Computed values

r2SCAN predicts that U4RhGa12 (Im-3m) has a convex hull distance ΔE_hull of 0.0 meV/atom, a cohesive energy Ec of 4.11 eV per atom, a N(EF) of 0.28 per eV per atom, a bare Sommerfeld coefficient of 11.2 mJ/(mol K²), a mass density of 9.90 g/cm^3 and a formation energy per atom including spin-orbit coupling of -0.493 eV per atom.